Calculations on Seᵢ in GeSeS (P2₁/c, monoclinic) with HSE yield a transition level above valence band (+2/+1) of 0.07 eV, a transition level below conduction band (+2/+1) of 2.54 eV, a transition level above valence band (+1/0) of 0.41 eV and a transition level below conduction band (+1/0) of 2.20 eV.
With r²SCAN, we obtain for the Mg_Hf–Ca_Hf pair in baddeleyite-type hafnium(IV) oxide (remark: the host may rearrange around Ca_Hf–Mg_Hf(0); the host may rearrange around Ca_Hf–Mg_Hf(-2)) a transition level above valence band (0/-2) of 0.51 eV.
With HSE, we obtain for Vac_O in diyttrium tricarbonate (Y₂(CO₃)₃) (I2₁3, cubic) a transition level above valence band (-1/-2) of 6.99 eV and a transition level below conduction band (-1/-2) of 0.74 eV.
Calculations on F on Se's site in Zn4Te3Se (P-43m) with HSE yield a transition level above valence band (+1/-1) of 1.55 eV and a transition level below conduction band (+1/-1) of 0.54 eV.
With r2SCAN+rVV10 with HSE06 band edges, we obtain for Vac_Ba in Ba₃As₁₄ (P2₁/c, monoclinic) (site multiplicity 4, Wyckoff letter e, coordinates 0.18 0.16 0.37) (remark: further charges may be stable) a transition level above valence band (+2/0) of 0.28 eV, a transition level below conduction band (+2/0) of 1.48 eV, a transition level above valence band (0/-2) of 0.72 eV and a transition level below conduction band (0/-2) of 1.04 eV.
Calculations on Hᵢ in double perovskite tricalcium tellurate with r2SCAN with HSE06 band edges yield a transition level above valence band (+1/-1) of 4.01 eV and a transition level below conduction band (+1/-1) of 1.45 eV.
Calculations on Oᵢ in Si₂N₂O glass (site-averaged) with HSE (remark: this method failed its lab check in oxides; a learned potential made the glass; the carrier often lies away from the defect) yield a transition level above valence band (+1/0) of 0.66 eV and a transition level below conduction band (+1/0) of 4.03 eV.
With DD-RSH-CAM, we obtain for Li_Mg in MgCd₃Se₄ (P4̄3m, cubic) (remark: further charges may be stable) a transition level above valence band (+1/-1) of 0.65 eV and a transition level below conduction band (+1/-1) of 1.99 eV.